Values from experiment

By experiment, one obtains for Ga (orthorhombic) a Sommerfeld coefficient of 0.6 mJ/(mol K²).
By experiment, one obtains for Bi (rhombohedral) a Sommerfeld coefficient of 0.008 mJ/(mol K²).